| Formula | Symmetry | System | expt. | Theory | Result |
|---|---|---|---|---|---|
| In₂SiTe | I4̄2d | - | - | GW (G0W0@r²SCAN) | calculated Eg (direct) 1.16 eV; quasi-particle pole strength at the valence band top 0.76; quasiparticle renormalization factor Z at the CBM 0.77; calculated band gap including spin-orbit coupling 1.03 eV; calculated direct band gap with SOC 1.03 eV |
| defect chalcopyrite cadmium indium telluride | I4̄ | based on the r²SCAN-rVV10 crystal structure | smallest direct gap = 1.25 eV (293 K, unpolarized, optical absorption) | r²SCANh | calculated Eg (direct) 1.82 eV |